1. (H3O)CoBr3 [No. 161]: DFT (r2SCAN) unit cell volume (hexagonal axes) 796.3 Å³, number of formula units Z 6
2. thortveitite-type Cd2V2O7: hybrid DFT (HSE06) unit cell volume (Z = 2) 311.7 Å³, volume per atom 14.17 Å³
3. ZnPb2SnTe4 [P2/m]: DFT (r2SCAN) unit cell volume 249.6 Å³, number of formula units Z 1
4. CoNi23Ga12Sb12 [No. 12]: r2SCAN+rVV10 unit cell volume 1466 Å³, number of formula units Z 2
5. As3PTe6 [No. 8]: rVV10 unit cell volume (Z = 2) 587.7 Å³, volume per atom 29.39 Å³
6. ferroelectric LiNbO3 [No. 161]: PET-MAD-S 1.6 (machine-learned potential) unit cell volume (hexagonal axes) 315.9 Å³, number of formula units Z 6
7. TiTaMg2 [No. 123]: DFT (r2SCAN) unit cell volume 76.59 Å³, number of atoms in the cell 4
8. Ca2O(O2) [No. 13]: r2SCAN+rVV10 unit cell volume (30 atoms) 387.3 Å³, volume per atom 12.91 Å³
9. CdZn3Hg2S5Se [No. 8]: PET-MAD-S 1.6 (machine-learned potential) unit cell volume (Z = 2) 552.3 Å³
10. RuVSe [No. 216]: DFT (r2SCAN) unit cell volume (Z = 4) 196.7 Å³
11. Y2GeSiO7 [Cm]: DFT-PBE unit cell volume 305.9 Å³, number of formula units Z 2, volume per atom 13.90 Å³
12. Y4InGaO [No. 63]: DFT (r2SCAN) unit cell volume 678.7 Å³, number of atoms in the cell 28
13. Mg3AgBi [No. 11]: DFT (r2SCAN) unit cell volume 234.7 Å³, number of atoms in the cell 10
14. SnTaO3 [C2]: DFT (r2SCAN) unit cell volume 334.0 Å³, number of atoms in the cell 20, volume per atom 16.70 Å³
15. MgCo2O4 [No. 227]: r2SCAN+U+rVV10 unit cell volume (56 atoms) 525.3 Å³
16. Y3GaS6 [No. 36]: DFT (r2SCAN) unit cell volume (40 atoms) 916.8 Å³, volume per atom 22.92 Å³
17. Pb2SnBr6 [R-3m]: vdW-DF3-opt1 unit cell volume (hexagonal axes, 27 atoms) 914.3 Å³
18. BaSrNi2Si2 [P4mm]: DFT-PBEsol unit cell volume 144.7 Å³, number of formula units Z 1, volume per atom 24.12 Å³
19. ordered Cd0.5Zn0.5 [No. 187]: DFT-PBEsol unit cell volume 35.79 Å³, number of atoms in the cell 2
20. Cd6HgTe7 [No. 160]: Stillinger-Weber (force field) unit cell volume (hexagonal axes) 1426 Å³, number of atoms in the cell 42
21. TiNbMo5 [No. 42]: MACE-MPA-0 (machine-learned potential) unit cell volume (Z = 4) 453.1 Å³, volume per atom 16.18 Å³
22. Au6InSb [No. 139]: WC unit cell volume (Z = 2) 302.6 Å³
23. beta-Au2Al: DFT (r2SCAN) unit cell volume (Z = 10) 492.6 Å³
24. Hf2MnNi [No. 123]: MACE-MPA-0 (machine-learned potential) unit cell volume (4 atoms) 63.42 Å³
25. GaB2Sb3 [No. 44]: MS-PBEl unit cell volume 257.5 Å³, number of formula units Z 2
26. Sm3(BO3)S3 [No. 2]: DFT (r2SCAN) unit cell volume 349.0 Å³, number of formula units Z 2, volume per atom 17.45 Å³
27. Sr4S3O [No. 12]: r2SCAN+rVV10 unit cell volume (16 atoms) 392.2 Å³
28. Sr5Mg4Ga [No. 123]: DFT (r2SCAN) unit cell volume 351.1 Å³, number of formula units Z 1
29. ZrMn2Fe6 [No. 141]: DFT (r2SCAN) unit cell volume 488.5 Å³, number of formula units Z 4
30. ordered In0.5Al1.5O3 [No. 146]: PET-MAD-S 1.6+D3(BJ) (machine-learned potential) unit cell volume (hexagonal axes) 280.5 Å³, number of atoms in the cell 30
31. Na3ReH6 [No. 225]: SCAN+rVV10 unit cell volume 450.1 Å³, number of atoms in the cell 40
32. BaAg2SnS4 [No. 23]: DFT (r2SCAN) unit cell volume 406.2 Å³, number of formula units Z 2, volume per atom 25.39 Å³